Simulation summary

r2SCAN + SOC gives TlSO₂Br in #59 a r2SCAN+SOC band gap of 1.92 eV. r2SCAN + SOC predicts that K₂NaSbCl₆ in #14 has a r2SCAN+SOC band gap of 3.48 eV. r2SCAN + SOC gives Lu₂PdO₄ in #64 a r2SCAN+SOC band gap of 0.72 eV. r2SCAN + SOC gives AgScS₂ in #166 a r2SCAN+SOC band gap of 1.70 eV. r2SCAN + SOC gives RbKMgCl4 in I4mm a r2SCAN+SOC band gap of 5.77 eV. r2SCAN + SOC predicts that Rb₂CuCl₇ in #139 has a r2SCAN+SOC band gap of 0.92 eV. r2SCAN + SOC gives Sr2ScPaO6 in P21/c a r2SCAN+SOC band gap of 3.57 eV. r2SCAN + SOC gives Y₄Ga₂O₉ in #60 a r2SCAN+SOC band gap of 4.22 eV.